LaTlSe2 (P63/mmc)
functional: PBEsol
lowest ω_opt(Γ) (< 0 if imaginary): 34.18 cm-1
one-third of the trace of the high-frequency dielectric tensor: 8.074
mean phonon thermal conductivity κph at a temperature of 300 K: 1.101 W m-1 K-1
basal-plane (⊥ c) lattice thermal conductivity at T = 300 K: 1.264 W m-1 K-1
c-axis κ_lat at 300 K: 0.775 W m-1 K-1
average lattice thermal conductivity of the isotopically pure crystal at 300 K: 1.106 W m-1 K-1

Mg6ZrO8 (Fm-3m)
functional: r2SCAN
lowest ω_opt(Γ) (< 0 if imaginary): 157.1 cm-1
mean phonon thermal conductivity κph at a temperature of 300 K: 9.205 W m-1 K-1
average lattice thermal conductivity of the isotopically pure crystal at 300 K: 9.326 W m-1 K-1

Au1 Mg6 Zn1 (I4/mmm)
functional: PBEsol
lowest ω_opt(Γ) (< 0 if imaginary): 50.59 cm-1
ρph(300 K) in the ab plane: 7.305 μΩ·cm
c-axis electron-phonon resistivity at 300 K: 7.573 μΩ·cm
electron-phonon coupling parameter: 0.396
electron mean free path at 300 K: 13.62 nm

Ge1 Pb1 Si6 (Amm2)
functional: PBEsol
lowest ω_opt(Γ) (< 0 if imaginary): 36.12 cm-1

AlGa3SbAs3 (Pm)
functional: r2SCAN
lowest ω_opt(Γ) (< 0 if imaginary): 49.34 cm-1

Ga1 Nb1 Pd1 (I4mm)
functional: SevenNet-l3i5 (machine-learned potential)
lowest ω_opt(Γ) (< 0 if imaginary): 113.8 cm-1

ScMoSnN (P63mc)
functional: MACE-MPA-0 (machine-learned potential)
lowest ω_opt(Γ) (< 0 if imaginary): 53.63 cm-1

Al6 Si5 (R-3c), -2.4% biaxial strain in the (0001) plane, other dimensions held
functional: PBEsol
lowest ω_opt(Γ) (< 0 if imaginary): 46.22 cm-1

LiAgTe (F-43m)
functional: MACE-MPA-0 (machine-learned potential)
lowest ω_opt(Γ) (< 0 if imaginary): 104.8 cm-1

AsFCl2 (Cm), at 3 GPa
functional: SevenNet-0+D3(BJ) (machine-learned potential)
lowest ω_opt(Γ) (< 0 if imaginary): 67.10 cm-1

B2 Cu1 Fe1 (Imm2)
functional: PBEsol
lowest ω_opt(Γ) (< 0 if imaginary): 155.9 cm-1

Ni2 Si3 V1 (P-4m2)
functional: LDA
lowest ω_opt(Γ) (< 0 if imaginary): 175.0 cm-1